* Mo<sub>2</sub>NbTaP<sub>4</sub> (Amm2, No. 38): DFT-PBEsol unit cell volume (16 atoms) 236.9 Å³
* TiVSb (P63/mmc): DFT-PBE unit cell volume 103.3 Å³, number of formula units Z 2, volume per atom 17.21 Å³
* YFeO<sub>6</sub>As (P-1, No. 2): r2SCAN+U+rVV10 unit cell volume (Z = 2) 201.2 Å³, volume per atom 11.18 Å³
* Ge<sub>4</sub>TeS<sub>3</sub> (Pmn2<sub>1</sub>, No. 31): r2SCAN+rVV10 unit cell volume 366.7 Å³, number of formula units Z 2, volume per atom 22.92 Å³
* Cu4ICl3 (P-43m): DFT (LDA) unit cell volume (8 atoms) 159.7 Å³, volume per atom 19.96 Å³
* Ni<sub>5</sub>Pd<sub>3</sub> (P4/mmm, No. 123): BEEF-vdW unit cell volume (8 atoms) 103.5 Å³
* TaCu<sub>3</sub>S<sub>3</sub>Te (R3m, No. 160): DFT-r2SCAN unit cell volume (hexagonal axes, 24 atoms) 528.7 Å³
* InPbCsBr<sub>6</sub> (P312, No. 149): r2SCAN+rVV10 unit cell volume (9 atoms) 369.1 Å³, volume per atom 41.01 Å³
* HfZr2NbO8 (R-3m): DFT-PBEsol unit cell volume (hexagonal axes, Z = 3) 381.0 Å³, volume per atom 10.58 Å³
* Ga<sub>4</sub>InNAs<sub>4</sub> (R3m, No. 160): PET-MAD-S 1.6 (machine-learned potential) unit cell volume (hexagonal axes) 636.5 Å³, number of atoms in the cell 30
* ZnMg<sub>2</sub>O<sub>3</sub> (P-6m2, No. 187): DFT-PBEsol unit cell volume 133.6 Å³, number of atoms in the cell 12
* pyrite-type RuSe<sub>2</sub>: PET-OMat-S (machine-learned potential) unit cell volume 215.7 Å³, number of formula units Z 4, volume per atom 17.97 Å³